r²SCAN+rVV10 with HSE06 band edges predicts that GaSe on PtSeTe (remark: this method failed a lab check: barrier for holes) has a hole barrier from the lower sheet into the upper of 1.499 eV. time-dependent r²SCAN gives LaNi4Cu [P-6m2] a main peak of electron energy loss by TDDFT of 29.0 eV. r2SCAN meta-GGA predicts that ScZrAu2 [Pm] has an elastic constant (C44) of 71.7 GPa, an elastic constant (C55) of 4.8 GPa, an elastic constant (C66) of 68.3 GPa, an elastic constant (C15) of -0.1 GPa, an elastic constant (C25) of -4.4 GPa and an elastic constant (C35) of 12.1 GPa. r2SCAN meta-GGA gives CaCuAg [P21/c] a field gradient Vzz (Ca) of -1.35 ×10²¹ V/m², a field gradient's asymmetry (Ca) of 0.53, a quadrupole coupling size (Ca) of 1.33 MHz, a highest NQR line (Ca) of 0.277 MHz, a field gradient Vzz (Cu) of 3.65 ×10²¹ V/m² and a field gradient's asymmetry (Cu) of 0.83. r²SCAN+U gives the (10-11) surface of Cu2GaCrO4 [P-3m1] (terminated by a half layer of O over a half layer of CuO, a half layer of Cr, a half layer of CuO, a half layer of O and Ga) an outer atoms move out from slab middle (O) of -0.08 Å. r2SCAN meta-GGA gives TiNb2Mn3 [P4/mmm] an elastic constant (C11) of 398 GPa, an elastic constant (C12) of 106 GPa, an elastic constant (C13) of 101 GPa, an elastic constant (C33) of 395 GPa, an elastic constant (C44) of 58.2 GPa and an elastic constant (C66) of 67.0 GPa. r²SCAN+U predicts that KNaMo2O4 [R-3m] has a shear modulus of 57 GPa and a Young's modulus of 145 GPa. r²SCAN+rVV10 gives Sc2CBr2 [R-3m] an electrons per atom (filled shells, Sc 3d) of 1.7, an electrons per atom (filled shells, C 2p) of 3.6, a band centre from the valence band top (filled shells, C 2p) of -1.02 eV, an electrons per atom (filled shells, Br 4p) of 5.4 and a band centre from the valence band top (filled shells, Br 4p) of -3.24 eV.